Ho₄Ra₃O₉ in R32 was studied in DFT (r2SCAN), where its cell volume (hexagonal axes) equals 828.5 Å³ and its number of atoms in the cell equals 48.
Sc3CoAl3Ga2 in P-62m was studied in DFT (PBEsol), where its cell volume equals 150.1 Å³, its number of formula units Z equals 1 and its volume per atom equals 16.68 Å³.
SnAg₄Sb in P4/mmm was studied in DFT (r2SCAN), where its cell volume (Z = 1) equals 122.4 Å³.
Within DFT (r2SCAN), ZnMg₂Ca₈ in C2/m is found to have a cell volume of 777.7 Å³ and a number of formula units Z of 2.
Within PET-OMat-S (machine-learned potential), Al₂Ti₂NiCoRh₂ in Cmmm is found to have a cell volume of 217.4 Å³ and a number of atoms in the cell of 16.
Ir₂CuCr₃Zr₆ in Cmmm was studied in DFT (r2SCAN), where its cell volume (Z = 2) equals 422.5 Å³.
Within r2SCAN+D3(BJ), W4SeS7 in Cm is found to have a cell volume of 439.0 Å³ and a number of formula units Z of 2.
Sn₄SeTe₇ in P3m1 was studied in rev-vdW-DF2, where its cell volume equals 371.8 Å³ and its number of formula units Z equals 1.
Within DFT (r2SCAN), LiH in R3m is found to have a cell volume (hexagonal axes) of 98.40 Å³, a number of atoms in the cell of 12 and a volume per atom of 8.200 Å³.
antifluorite Na₂O was studied in PET-OMAD-S (machine-learned potential), where its cell volume (Z = 4) equals 170.1 Å³.
Within PET-MAD-S 1.6 (machine-learned potential), ZnCd₄SSe₄ in R3m is found to have a cell volume (hexagonal axes) of 805.8 Å³ and a number of formula units Z of 3.
Within DFT (r2SCAN), In₄Sr₂Ba in Immm is found to have a cell volume of 489.3 Å³ and a number of atoms in the cell of 14.
Cu₂ScN₂I in P6̄m2 was studied in DFT (PBEsol), where its cell volume equals 84.59 Å³ and its number of formula units Z equals 1.
Within WC, antiperovskite InLu₃N is found to have a cell volume of 98.82 Å³ and a number of atoms in the cell of 5.
Within DFT (PBEsol), LaPbN in P4/nmm is found to have a cell volume (Z = 2) of 149.8 Å³.
Within MACE-MPA-0 (machine-learned potential), Ni2SnGe3 in Pn-3m is found to have a cell volume of 207.3 Å³ and a number of formula units Z of 2.
Within DFT (r2SCAN), Pb₄AuCs₃ in Pmmn is found to have a cell volume (16 atoms) of 731.0 Å³.
Within DFT (PBEsol), Pd5Ge2 in R-3m is found to have a cell volume (hexagonal axes, Z = 3) of 315.4 Å³ and a volume per atom of 15.02 Å³.
Within r2SCAN+rVV10, BiAl₂InSb₂ in P3m1 is found to have a cell volume (6 atoms) of 190.9 Å³.
CdBa₂S₃ in Pnma was studied in r2SCAN+rVV10, where its cell volume (24 atoms) equals 669.1 Å³.
Fe3Pd4 in C2/m was studied in PET-OMat-S (machine-learned potential), where its cell volume (Z = 2) equals 197.1 Å³ and its volume per atom equals 14.08 Å³.
Within DFT-LDA, Rh₃Ti₂Y in P4/mmm is found to have a cell volume (6 atoms) of 94.10 Å³ and a volume per atom of 15.68 Å³.
Within DFT (r2SCAN), GaRuNi₃Y₄ in Cm is found to have a cell volume (18 atoms) of 351.4 Å³.
Within MACE-MPA-0 (machine-learned potential), TiZr₃O₈ in P4̄3m is found to have a cell volume of 136.1 Å³ and a number of formula units Z of 1.
Within DFT (r2SCAN), V₂LiB₆ in P6/mmm is found to have a cell volume of 73.98 Å³, a number of atoms in the cell of 9 and a volume per atom of 8.220 Å³.
Within DFT (PBEsol), Nb₃V₂CN₄ in Immm is found to have a cell volume (20 atoms) of 196.7 Å³ and a volume per atom of 9.833 Å³.
Hf2PdAg in Fm-3m was studied in MACE-MPA-0 (machine-learned potential), where its cell volume (16 atoms) equals 307.1 Å³.
AlInO₃ in R32 was studied in DFT (PBEsol), where its cell volume (hexagonal axes, Z = 6) equals 317.7 Å³.
CuMg26Se27 in Fm-3m was studied in B3LYP, where its cell volume (216 atoms) equals 4545 Å³.
TiCs₂Se₃ in C2/m was studied in r2SCAN+rVV10, where its cell volume (Z = 4) equals 908.4 Å³.
Al₂Ag₃K in Cmcm was studied in DFT (r2SCAN), where its cell volume equals 535.4 Å³ and its number of formula units Z equals 4.
Pd₂YP₂ in P4/mmm was studied in DFT (PBEsol), where its cell volume equals 80.82 Å³ and its number of atoms in the cell equals 5.